TaWB2 (space group Pmc21); r²SCAN; total magnetization per formula unit 0.00 Bohr magnetons
tetragonal CoFeNb₁₀ (space group I4/mmm, tetragonal); PBEsol; total magnetization per formula unit 0.5 Bohr magnetons
Zr2Co2Ga (space group C2/c); r²SCAN; total magnetization per formula unit 0.00 Bohr magnetons
3R-CuO₂Rh; r²SCAN+U+rVV10; total magnetization per formula unit 0.00 Bohr magnetons
rhombohedral Na₂PbTc (space group R3m, rhombohedral); r²SCAN; total magnetization per formula unit 0.00 Bohr magnetons
monoclinic Al₆Cu₂Mn₃Ni (space group P2/m, monoclinic); LDA (remark: another spin order may be lower); total magnetization per formula unit 6.04 Bohr magnetons
orthorhombic Ag₄Cr₂O₅ (space group Fddd, orthorhombic); PBE+U; total magnetization per formula unit 0.00 Bohr magnetons
cubic InRh₂Sc (space group Fm-3m, cubic); r²SCAN; total magnetization per formula unit 0.00 Bohr magnetons